Simulation summary

## Y2Ti2O7 [C2/m], at 300 K
DFT-r2SCAN results
median mean free path of heat-carrying phonons: 17 nm
median group velocity of heat-carrying phonons: 3.3 km/s
median lifetime of heat-carrying phonons: 4.5 ps

## elpasolite Cs2KCrF6, evaluated at temperature T = 300 K
r2SCAN+U results
median mean free path of heat-carrying phonons: 14 nm
median group velocity of heat-carrying phonons: 1.9 km/s
median lifetime of heat-carrying phonons: 6.1 ps